Calculated properties

[optB86b-vdW] Pd2AuZn3 (space group P4/mmm), +1.5% biaxial strain in the (001) plane: mean density of states in a window of roughly ±0.2 eV centred on EF = 0.323 states/eV per atom, ΔE vs. the undeformed cell = 1.273 meV atom⁻¹, direction-averaged in-plane stress σip (positive for tension) = 1.210 GPa
[r2SCAN] Pd3Ni3Ge2Si2 (space group Cm): mean density of states in a window of roughly ±0.2 eV centred on EF = 0.399 states/eV per atom